DFT results

| Formula | Symmetry | Method | Result |
|---|---|---|---|
| beta-K2SO4-type Cs₂SeO₄ | Pnma, no. 62 | r2SCAN | u_rms(O) along a at 298 K 0.176 Å; rms vibrational amplitude of O in the b direction at 298 K 0.180 Å; r.m.s. amplitude of thermal vibration of O along the c-axis at T = 298 K 0.177 Å |
| La₃FeSiS₇ | P6₃, no. 173 | r2SCAN | r.m.s. amplitude of thermal vibration of S along the c-axis at T = 298 K 0.096 Å; u_rms of S perpendicular to c at 298 K 0.098 Å |
| CaMn₂P₂ | P3̄m1, no. 164 | r2SCAN | r.m.s. amplitude of thermal vibration of Ca along the c-axis at T = 298 K 0.086 Å; u_rms of Ca perpendicular to c at 298 K 0.090 Å; r.m.s. amplitude of thermal vibration of Mn along the c-axis at T = 298 K 0.082 Å; u_rms of Mn perpendicular to c at 298 K 0.088 Å; r.m.s. amplitude of thermal vibration of P along the c-axis at T = 298 K 0.081 Å; u_rms of P perpendicular to c at 298 K 0.083 Å |
| Rb2LiCrI6 | C2/m | r²SCAN+U+rVV10 | u_rms(Rb) along a at 298 K 0.244 Å; rms vibrational amplitude of Rb in the b direction at 298 K 0.218 Å; r.m.s. amplitude of thermal vibration of Rb along the c-axis at T = 298 K 0.236 Å; u_rms(Li) along a at 298 K 0.205 Å; rms vibrational amplitude of Li in the b direction at 298 K 0.222 Å; r.m.s. amplitude of thermal vibration of Li along the c-axis at T = 298 K 0.179 Å |
| Rb2MnSe2 | Ibam | r²SCAN+rVV10 | u_rms(Se) along a at 298 K 0.157 Å; rms vibrational amplitude of Se in the b direction at 298 K 0.146 Å; r.m.s. amplitude of thermal vibration of Se along the c-axis at T = 298 K 0.128 Å |
| C49 TiSi₂ | - | r2SCAN | u_rms(Ti) along a at 298 K 0.055 Å; rms vibrational amplitude of Ti in the b direction at 298 K 0.057 Å; r.m.s. amplitude of thermal vibration of Ti along the c-axis at T = 298 K 0.057 Å; u_rms(Si) along a at 298 K 0.064 Å; rms vibrational amplitude of Si in the b direction at 298 K 0.074 Å; r.m.s. amplitude of thermal vibration of Si along the c-axis at T = 298 K 0.062 Å |
| ZnTiF6 | R-3 | r2SCAN | r.m.s. amplitude of thermal vibration of Zn along the c-axis at T = 298 K 0.090 Å; u_rms of Zn perpendicular to c at 298 K 0.095 Å; r.m.s. amplitude of thermal vibration of Ti along the c-axis at T = 298 K 0.080 Å; u_rms of Ti perpendicular to c at 298 K 0.086 Å; r.m.s. amplitude of thermal vibration of F along the c-axis at T = 298 K 0.123 Å; u_rms of F perpendicular to c at 298 K 0.122 Å |
| GaS | R3̄m, no. 166 | r²SCAN+rVV10 | r.m.s. amplitude of thermal vibration of Ga along the c-axis at T = 298 K 0.110 Å; u_rms of Ga perpendicular to c at 298 K 0.095 Å; r.m.s. amplitude of thermal vibration of S along the c-axis at T = 298 K 0.114 Å; u_rms of S perpendicular to c at 298 K 0.090 Å |
| Pd₇Se₄ | P2₁2₁2, no. 18 | r2SCAN | u_rms(Pd) along a at 298 K 0.099 Å; rms vibrational amplitude of Pd in the b direction at 298 K 0.097 Å; r.m.s. amplitude of thermal vibration of Pd along the c-axis at T = 298 K 0.092 Å; u_rms(Se) along a at 298 K 0.094 Å; rms vibrational amplitude of Se in the b direction at 298 K 0.096 Å; r.m.s. amplitude of thermal vibration of Se along the c-axis at T = 298 K 0.086 Å |
| ordered Mg₀.₅Zn₀.₅Se | Pna2₁, no. 33 | r²SCAN+rVV10 | u_rms(Mg) along a at 298 K 0.121 Å; rms vibrational amplitude of Mg in the b direction at 298 K 0.119 Å; r.m.s. amplitude of thermal vibration of Mg along the c-axis at T = 298 K 0.124 Å; u_rms(Zn) along a at 298 K 0.119 Å; rms vibrational amplitude of Zn in the b direction at 298 K 0.119 Å; r.m.s. amplitude of thermal vibration of Zn along the c-axis at T = 298 K 0.121 Å |
| In₂Te₅ | I4/m, no. 87 | r²SCAN+rVV10 | r.m.s. amplitude of thermal vibration of In along the c-axis at T = 298 K 0.103 Å; u_rms of In perpendicular to c at 298 K 0.145 Å; r.m.s. amplitude of thermal vibration of Te along the c-axis at T = 298 K 0.126 Å; u_rms of Te perpendicular to c at 298 K 0.127 Å |
| ordered Sr₀.₅Ca₁.₅Ge | Pmc2₁, no. 26 | r2SCAN | u_rms(Sr) along a at 298 K 0.122 Å; rms vibrational amplitude of Sr in the b direction at 298 K 0.117 Å; r.m.s. amplitude of thermal vibration of Sr along the c-axis at T = 298 K 0.107 Å; u_rms(Ca) along a at 298 K 0.120 Å; rms vibrational amplitude of Ca in the b direction at 298 K 0.113 Å; r.m.s. amplitude of thermal vibration of Ca along the c-axis at T = 298 K 0.123 Å |
| Na₃RuO₄ | C2/m, no. 12 | r2SCAN | u_rms(O) along a at 298 K 0.083 Å; rms vibrational amplitude of O in the b direction at 298 K 0.080 Å; r.m.s. amplitude of thermal vibration of O along the c-axis at T = 298 K 0.083 Å |
| K3Tl3SnO8 | R-3m | r2SCAN | r.m.s. amplitude of thermal vibration of O along the c-axis at T = 298 K 0.094 Å; u_rms of O perpendicular to c at 298 K 0.089 Å |
| Rb2PdI2Br4 | I4/mmm | r²SCAN+rVV10 | r.m.s. amplitude of thermal vibration of Br along the c-axis at T = 298 K 0.205 Å; u_rms of Br perpendicular to c at 298 K 0.172 Å |
| FeTaTe₃ | P2₁/m, no. 11 | r²SCAN+rVV10 | u_rms(Fe) along a at 298 K 0.109 Å; rms vibrational amplitude of Fe in the b direction at 298 K 0.101 Å; r.m.s. amplitude of thermal vibration of Fe along the c-axis at T = 298 K 0.093 Å; u_rms(Ta) along a at 298 K 0.097 Å; rms vibrational amplitude of Ta in the b direction at 298 K 0.089 Å; r.m.s. amplitude of thermal vibration of Ta along the c-axis at T = 298 K 0.081 Å |
| MgPtSc₂O₆ | R3̄, no. 148 | r2SCAN | r.m.s. amplitude of thermal vibration of Mg along the c-axis at T = 298 K 0.084 Å; u_rms of Mg perpendicular to c at 298 K 0.065 Å; r.m.s. amplitude of thermal vibration of Pt along the c-axis at T = 298 K 0.054 Å; u_rms of Pt perpendicular to c at 298 K 0.050 Å; r.m.s. amplitude of thermal vibration of Sc along the c-axis at T = 298 K 0.079 Å; u_rms of Sc perpendicular to c at 298 K 0.062 Å |
| WAl₄ | Cm, no. 8 | r2SCAN | u_rms(W) along a at 298 K 0.052 Å; rms vibrational amplitude of W in the b direction at 298 K 0.057 Å; r.m.s. amplitude of thermal vibration of W along the c-axis at T = 298 K 0.054 Å; u_rms(Al) along a at 298 K 0.082 Å; rms vibrational amplitude of Al in the b direction at 298 K 0.081 Å; r.m.s. amplitude of thermal vibration of Al along the c-axis at T = 298 K 0.087 Å |
| ZnMnCr2O6 | R3 | r²SCAN+U | r.m.s. amplitude of thermal vibration of O along the c-axis at T = 298 K 0.068 Å; u_rms of O perpendicular to c at 298 K 0.064 Å |
| CaMg₃₀VO₃₂ | P4/mmm, no. 123 | r²SCAN+U | r.m.s. amplitude of thermal vibration of Ca along the c-axis at T = 298 K 0.056 Å; u_rms of Ca perpendicular to c at 298 K 0.056 Å; r.m.s. amplitude of thermal vibration of Mg along the c-axis at T = 298 K 0.064 Å; u_rms of Mg perpendicular to c at 298 K 0.064 Å; r.m.s. amplitude of thermal vibration of V along the c-axis at T = 298 K 0.054 Å; u_rms of V perpendicular to c at 298 K 0.053 Å |
| Ag₂MnP₂S₆ | C2/c, no. 15 | r²SCAN+rVV10 | u_rms(P) along a at 298 K 0.088 Å; rms vibrational amplitude of P in the b direction at 298 K 0.088 Å; r.m.s. amplitude of thermal vibration of P along the c-axis at T = 298 K 0.113 Å; u_rms(S) along a at 298 K 0.102 Å; rms vibrational amplitude of S in the b direction at 298 K 0.102 Å; r.m.s. amplitude of thermal vibration of S along the c-axis at T = 298 K 0.130 Å |
| Hg₂GeSiAs₄ | I4̄, no. 82 | r²SCAN+rVV10 | r.m.s. amplitude of thermal vibration of As along the c-axis at T = 298 K 0.121 Å; u_rms of As perpendicular to c at 298 K 0.107 Å |
| AgCu4(AsO4)3 | C2/c | r2SCAN | u_rms(Ag) along a at 298 K 0.151 Å; rms vibrational amplitude of Ag in the b direction at 298 K 0.120 Å; r.m.s. amplitude of thermal vibration of Ag along the c-axis at T = 298 K 0.150 Å; u_rms(Cu) along a at 298 K 0.083 Å; rms vibrational amplitude of Cu in the b direction at 298 K 0.073 Å; r.m.s. amplitude of thermal vibration of Cu along the c-axis at T = 298 K 0.126 Å |
| YMnTe₃ | P2₁/m, no. 11 | r²SCAN+rVV10 | u_rms(Y) along a at 298 K 0.114 Å; rms vibrational amplitude of Y in the b direction at 298 K 0.091 Å; r.m.s. amplitude of thermal vibration of Y along the c-axis at T = 298 K 0.099 Å; u_rms(Mn) along a at 298 K 0.109 Å; rms vibrational amplitude of Mn in the b direction at 298 K 0.108 Å; r.m.s. amplitude of thermal vibration of Mn along the c-axis at T = 298 K 0.104 Å |